Computed values

Q: What does revPBE give for TiSiO4 [I-4] (remark: doubtful)?
A: The effective mass of electrons is 4.03 mₑ.

Q: What does r²SCAN give for rhombohedral ZnSiO3 [R-3c]?
A: The effective mass of electrons is 0.33 mₑ.

Task: estimate the DFT-LDA result for tetragonal B2NP [P-4m2].
Answer: effective mass of electrons 0.33 mₑ

Q: What does r²SCAN give for cubic Sn7HfBa8O24 [Pm-3m]?
A: The effective mass of electrons is 0.27 mₑ.

Task: estimate the LDA (VWN) result for trigonal ZnMgSSe [P3m1] (at 6 GPa).
Answer: effective mass of electrons 0.18 mₑ

Q: What does GGA-PBEsol give for hieratite (K2SiF6)?
A: The effective mass of electrons is 0.56 mₑ.

Q: What does r²SCAN give for kyawthuite (BiSbO4)?
A: The effective mass of electrons is 0.80 mₑ.

Q: What does r²SCAN give for trigonal Al2PAs [P3m1]?
A: The effective mass of electrons is 0.32 mₑ.